{"compound": "BaIn2As2", "space_group": "P2/m", "method": "HSE06 + SOC", "Seebeck coefficient α at 600 K without doping [μV/K]": -296, "Seebeck coefficient α at 900 K without doping [μV/K]": -206}
{"compound": "BiCuO2", "space_group": "P21/m", "method": "HSE06 + SOC", "Seebeck coefficient α at 900 K without doping [μV/K]": -623}
{"compound": "BaPtGe", "space_group": "P213", "method": "r2SCAN + SOC", "remark": "The undoped crystal's own electrons and holes change the coefficient by 10 μV/K or more up to 10²¹ per cm³ at 300 K, up to 10²¹ at 600 K and up to 10²¹ at 900 K, and the second set's often at heavier doping and lower temperature too. Those values hang on the overlap, and on giving electrons and holes the same relaxation time. HSE06 gives these bands no gap", "Seebeck coefficient α at 300 K without doping [μV/K]": 6, "Seebeck coefficient α at 600 K without doping [μV/K]": 11, "Seebeck coefficient α at 900 K without doping [μV/K]": 16}
{"compound": "Ba2WS5", "space_group": "I4mm", "method": "HSE06 + SOC", "Seebeck coefficient α at 600 K without doping [μV/K]": 45, "Seebeck coefficient α at 900 K without doping [μV/K]": 8}
{"compound": "half-Heusler zirconium nickel tin", "space_group": "F-43m, No. 216", "method": "r2SCAN + SOC", "remark": "The undoped crystal's own electrons and holes change the coefficient by 10 μV/K or more up to 10¹⁸ per cm³ at 600 K and up to 10²⁰ at 900 K, and the second set's often at heavier doping and lower temperature too. Those values, of which some even have their sign reversed, hang on the gap, and on giving electrons and holes the same relaxation time. HSE06 gives these bands a gap of 0.58 eV", "Seebeck coefficient α at 300 K without doping [μV/K]": -253, "Seebeck coefficient α at 600 K without doping [μV/K]": -138, "Seebeck coefficient α at 900 K without doping [μV/K]": -113}
{"compound": "P1 Rh1 Sb1", "space_group": "P2₁/c, No. 14", "method": "HSE06 + SOC", "Seebeck coefficient α at 600 K without doping [μV/K]": 252, "Seebeck coefficient α at 900 K without doping [μV/K]": 182}
{"compound": "SmCuSn", "space_group": "P63mc", "method": "r2SCAN + SOC", "remark": "The undoped crystal's own electrons and holes change the coefficient by 10 μV/K or more up to 10²⁰ per cm³ at 300 K, up to 10²⁰ at 600 K and up to 10²¹ at 900 K, and the second set's often at heavier doping and lower temperature too. Those values, of which some even have their sign reversed, hang on the overlap, and on giving electrons and holes the same relaxation time. r2SCAN can close a real gap. In the DFT code and without spin-orbit coupling, HSE06 gives these bands no gap", "a-axis Seebeck coefficient αa (undoped, T = 300 K) [μV/K]": -16, "a-axis Seebeck coefficient αa (undoped, T = 600 K) [μV/K]": -26, "a-axis Seebeck coefficient αa (undoped, T = 900 K) [μV/K]": -30, "Sc (undoped, 300 K) [μV/K]": -25, "Sc (undoped, 600 K) [μV/K]": -43, "Sc (undoped, 900 K) [μV/K]": -48}
{"compound": "Cd1 Se1 Te1 Zn1", "space_group": "I2₁2₁2₁, No. 24", "method": "HSE06 + SOC", "Seebeck coefficient α at 900 K without doping [μV/K]": -527}
{"compound": "Sn1 Sr3 Te4", "space_group": "P4/mmm, No. 123", "method": "r2SCAN + SOC", "remark": "The undoped crystal's own electrons and holes change the coefficient by 10 μV/K or more up to 10¹⁸ per cm³ at 900 K, and the second set's often at heavier doping and lower temperature too. Those values hang on the gap, and on giving electrons and holes the same relaxation time. r2SCAN usually makes a gap too narrow. HSE06 gives these bands a gap of 1.06 eV", "Seebeck coefficient α at 600 K without doping [μV/K]": 34, "Seebeck coefficient α at 900 K without doping [μV/K]": -14}
{"compound": "AgCuIn2S4", "space_group": "I-42m", "method": "HSE06 + SOC", "a-axis Seebeck coefficient αa (undoped, T = 600 K) [μV/K]": -612, "a-axis Seebeck coefficient αa (undoped, T = 900 K) [μV/K]": -394, "Sc (undoped, 600 K) [μV/K]": -645, "Sc (undoped, 900 K) [μV/K]": -415}
{"compound": "defect chalcopyrite cadmium indium telluride", "method": "r2SCAN + SOC", "Seebeck coefficient α at 600 K without doping [μV/K]": -569, "Seebeck coefficient α at 900 K without doping [μV/K]": -338}
{"compound": "2H delafossite copper indium oxide", "method": "r2SCAN + SOC", "remark": "The undoped crystal's own electrons and holes change the coefficient by 10 μV/K or more up to 10¹⁹ per cm³ at 600 K and up to 10²⁰ at 900 K, and the second set's often at heavier doping and lower temperature too. Those values, of which some even have their sign reversed, hang on the gap, and on giving electrons and holes the same relaxation time. r2SCAN usually makes a gap too narrow. HSE06 gives these bands a gap of 1.68 eV", "a-axis Seebeck coefficient αa (undoped, T = 600 K) [μV/K]": -275, "a-axis Seebeck coefficient αa (undoped, T = 900 K) [μV/K]": -170, "Sc (undoped, 600 K) [μV/K]": -506, "Sc (undoped, 900 K) [μV/K]": -362}